Compound & Symmetry & Case & Theory & Remark & Result \\
\hline
BaLu₄Sn₄Se & Pmmn, no. 59 & - & r²SCAN+rVV10 & - & ΔE_f -1.00 eV per atom \\
Ti₂AuAl & P4/mmm, no. 123 & - & DFT (r2SCAN) & - & normalized volume derivative of the magnetic moment, (V/M)(dM/dV) 0.33; incompressibility K 137 GPa \\
CsBi₃S₅ & Pnma, no. 62 & - & r²SCAN+rVV10 & - & centroid of the occupied S 3p PDOS (E_VBM = 0) -1.97 eV \\
FeNi₅ & P4/mmm, no. 123 & +2% biaxial strain in the (001) plane & DFT (PBEsol) & - & V/N 10.7 Å3/atom \\
Cs₃Rb₄AgF₈ & C2/m, no. 12 & - & DFT (r2SCAN) & - & energy offset between the first and second valence bands 0.77 eV \\
BaPtBiO₆ & P312, no. 149 & +0.5% uniaxial strain along [11-20] & DFT (PBEsol) & without LO-TO splitting & ω_max(Γ) 629 1/cm \\
L21 HfPd₂Sn & - & on the lattice of TiPd2Sn & DFT (r2SCAN) & - & mean nearest-neighbour distance 2.782 Å; average distance from the Hf site to its 8 nearest neighbors 2.782 Å \\
SrLu₂O₄ & Fd3̄m, no. 227 & - & DFT (r2SCAN) & - & theoretical E_gap 3.76 eV \\
InAlS2 & C2/m & - & r²SCAN+rVV10 & - & S rms displacement from equilibrium along a, ⟨u_a²⟩^(1/2), at 298 K 0.110 Å; rms displacement of S along the b axis at 298 K 0.107 Å; rms displacement of S along c at 298 K 0.120 Å \\
Ga4Sb3As & I-42m & (101) surface, ending in half a plane of As over Ga, from the bulk band edges & r²SCAN+rVV10 & - & E_vac − E_VBM 4.68 eV \\
Mg₄TiN₄ & P1̄, no. 2 & - & DFT (r2SCAN) & - & density 3.13 g/cm³; energy above the lowest-energy combination of other phases 34 meV per atom; cohesive energy E_c 4.58 eV per atom \\
CeIBr & P6₃/mmc, no. 194 & - & r²SCAN+rVV10 & - & ⟨q_Bader⟩(Ce) 1.43 e; ⟨q_Bader⟩(I) -0.71 e; ⟨q_Bader⟩(Br) -0.72 e \\